## Ba4IrSe (C2/m, monoclinic)
r2SCAN+rVV10 results
unscreened plasma energy of free electrons: 1.66 eV
least unscreened plasma energy over polarisations: 1.16 eV
lowest plasmon: 7.70 eV
sunlight absorbed by an opaque piece: 68 %
daylight through a 10 nm film: 62 %
width of hyperbolic range: 0.00 eV

## BaCuAl2 (R-3m)
DFT-r2SCAN results
unscreened plasma energy of free electrons: 4.36 eV
least unscreened plasma energy over polarisations: 3.11 eV
lowest plasmon: 10.69 eV
sunlight absorbed by an opaque piece: 50 %
daylight through a 10 nm film: 39 %
width of hyperbolic range: 0.00 eV

## CaY2Sn2 (P4/mbm)
DFT-r2SCAN results
unscreened plasma energy of free electrons: 1.97 eV
lowest plasmon: 13.12 eV
sunlight absorbed by an opaque piece: 52 %
daylight through a 10 nm film: 27 %
width of hyperbolic range: 0.00 eV
mean interband ε2 from 800 to 2500 nm: 21

## Pd5Pt2Zn4 (C2/m, monoclinic)
DFT-r2SCAN results
unscreened plasma energy of free electrons: 4.86 eV
least unscreened plasma energy over polarisations: 4.02 eV
plasmonic quality −ε1/ε2 at 633 nm: 0.44
sunlight absorbed by an opaque piece: 34 %
daylight through a 10 nm film: 27 %
width of hyperbolic range: 0.00 eV

## Sc3Se4 (Cmmm)
DFT-r2SCAN results
unscreened plasma energy of free electrons: 3.40 eV
least unscreened plasma energy over polarisations: 3.12 eV
lowest plasmon: 1.19 eV
width of clear window above plasmon: 0.02 eV
sunlight absorbed by an opaque piece: 69 %
daylight through a 10 nm film: 66 %

## Ag4ZnIn (C2/m, monoclinic)
DFT-r2SCAN results
unscreened plasma energy of free electrons: 7.62 eV
least unscreened plasma energy over polarisations: 7.03 eV
plasmonic quality −ε1/ε2 at 633 nm: 1.4
sunlight absorbed by an opaque piece: 21 %
daylight through a 10 nm film: 31 %
width of hyperbolic range: 0.00 eV

## CaYNi4Sn2 (P-6m2, hexagonal)
DFT-r2SCAN results
unscreened plasma energy of free electrons: 5.18 eV
least unscreened plasma energy over polarisations: 3.95 eV
lowest plasmon: 13.27 eV
plasmonic quality −ε1/ε2 at 633 nm: 0.26
sunlight absorbed by an opaque piece: 42 %
daylight through a 10 nm film: 39 %

## BaPtSi (P213, cubic)
DFT-r2SCAN results
unscreened plasma energy of free electrons: 2.46 eV
lowest plasmon: 12.31 eV
sunlight absorbed by an opaque piece: 53 %
daylight through a 10 nm film: 29 %
mean interband ε2 from 800 to 2500 nm: 18

## Ca8Pt2Sb (C2/m, monoclinic)
DFT-r2SCAN results
unscreened plasma energy of free electrons: 2.18 eV
least unscreened plasma energy over polarisations: 1.89 eV
lowest plasmon: 10.32 eV
plasmonic quality −ε1/ε2 at 633 nm: 0.46
sunlight absorbed by an opaque piece: 48 %
daylight through a 10 nm film: 47 %

## NiThI (C2/m, monoclinic)
r2SCAN+rVV10 results
unscreened plasma energy of free electrons: 1.74 eV
least unscreened plasma energy over polarisations: 0.27 eV
lowest plasmon: 14.91 eV
sunlight absorbed by an opaque piece: 64 %
daylight through a 10 nm film: 46 %
width of hyperbolic range: 0.00 eV

## Sc2NiAl (P4/mmm)
DFT-r2SCAN results
unscreened plasma energy of free electrons: 3.86 eV
least unscreened plasma energy over polarisations: 2.62 eV
lowest plasmon: 13.82 eV
sunlight absorbed by an opaque piece: 45 %
daylight through a 10 nm film: 28 %
width of hyperbolic range: 0.00 eV

## Ba2AuGa4Ge3 (P-4m2, tetragonal)
DFT-r2SCAN results
unscreened plasma energy of free electrons: 3.69 eV
least unscreened plasma energy over polarisations: 1.48 eV
lowest plasmon: 12.30 eV
plasmonic quality −ε1/ε2 at 633 nm: 0.12
sunlight absorbed by an opaque piece: 39 %
daylight through a 10 nm film: 22 %

## SrAgIn6 (P4/mmm, tetragonal)
DFT-r2SCAN results
unscreened plasma energy of free electrons: 4.87 eV
least unscreened plasma energy over polarisations: 3.77 eV
lowest plasmon: 10.82 eV
plasmonic quality −ε1/ε2 at 633 nm: 0.28
sunlight absorbed by an opaque piece: 31 %
daylight through a 10 nm film: 18 %

## Ti2Rh3Zn2 (C2/m, monoclinic)
DFT-r2SCAN results
unscreened plasma energy of free electrons: 3.72 eV
least unscreened plasma energy over polarisations: 3.43 eV
lowest plasmon: 12.17 eV
sunlight absorbed by an opaque piece: 46 %
daylight through a 10 nm film: 20 %
width of hyperbolic range: 0.00 eV

## Y2IrGa8 (P4/mmm)
DFT-r2SCAN results
unscreened plasma energy of free electrons: 5.28 eV
least unscreened plasma energy over polarisations: 3.63 eV
lowest plasmon: 14.67 eV
plasmonic quality −ε1/ε2 at 633 nm: 0.28
sunlight absorbed by an opaque piece: 35 %
daylight through a 10 nm film: 19 %

## SrMgCu (Immm, orthorhombic)
DFT-r2SCAN results
unscreened plasma energy of free electrons: 4.00 eV
least unscreened plasma energy over polarisations: 3.19 eV
lowest plasmon: 9.46 eV
plasmonic quality −ε1/ε2 at 633 nm: 0.83
sunlight absorbed by an opaque piece: 29 %
daylight through a 10 nm film: 37 %

## Hf5ZnSn3 (P63/mcm, hexagonal)
DFT-r2SCAN results
unscreened plasma energy of free electrons: 3.05 eV
least unscreened plasma energy over polarisations: 2.15 eV
lowest plasmon: 16.87 eV
sunlight absorbed by an opaque piece: 48 %
daylight through a 10 nm film: 25 %
width of hyperbolic range: 0.00 eV

## ScRhSn4 (I4/mcm, tetragonal)
DFT-r2SCAN results
unscreened plasma energy of free electrons: 2.98 eV
least unscreened plasma energy over polarisations: 2.92 eV
lowest plasmon: 14.83 eV
sunlight absorbed by an opaque piece: 41 %
daylight through a 10 nm film: 21 %
width of hyperbolic range: 0.00 eV

## Y4RuIr3 (P4/mmm, tetragonal)
DFT-r2SCAN results
unscreened plasma energy of free electrons: 4.60 eV
least unscreened plasma energy over polarisations: 4.54 eV
lowest plasmon: 11.41 eV
plasmonic quality −ε1/ε2 at 633 nm: 0.66
sunlight absorbed by an opaque piece: 37 %
daylight through a 10 nm film: 44 %

## Cu5AlGe (P4/mmm)
DFT-r2SCAN results
unscreened plasma energy of free electrons: 8.04 eV
least unscreened plasma energy over polarisations: 7.60 eV
lowest plasmon: 15.50 eV
plasmonic quality −ε1/ε2 at 633 nm: 1.7
sunlight absorbed by an opaque piece: 24 %
daylight through a 10 nm film: 40 %

## SrPt2AlSn (P4/nmm)
DFT-r2SCAN results
unscreened plasma energy of free electrons: 4.80 eV
least unscreened plasma energy over polarisations: 3.40 eV
lowest plasmon: 12.83 eV
plasmonic quality −ε1/ε2 at 633 nm: 0.96
sunlight absorbed by an opaque piece: 34 %
daylight through a 10 nm film: 44 %

## Hf4Rh5Pt (C2/m, monoclinic)
DFT-r2SCAN results
unscreened plasma energy of free electrons: 3.03 eV
least unscreened plasma energy over polarisations: 2.72 eV
sunlight absorbed by an opaque piece: 45 %
daylight through a 10 nm film: 22 %
width of hyperbolic range: 0.00 eV
mean interband ε2 from 800 to 2500 nm: 38

## Ba3Pd9Sn2 (Immm, orthorhombic)
DFT-r2SCAN results
unscreened plasma energy of free electrons: 2.93 eV
least unscreened plasma energy over polarisations: 1.39 eV
plasmonic quality −ε1/ε2 at 633 nm: 0.09
sunlight absorbed by an opaque piece: 45 %
daylight through a 10 nm film: 33 %
width of hyperbolic range: 0.00 eV

## PtRhO4 (P2/m, monoclinic)
DFT-r2SCAN results
unscreened plasma energy of free electrons: 1.86 eV
least unscreened plasma energy over polarisations: 1.67 eV
lowest plasmon: 9.45 eV
sunlight absorbed by an opaque piece: 69 %
daylight through a 10 nm film: 56 %
width of hyperbolic range: 0.00 eV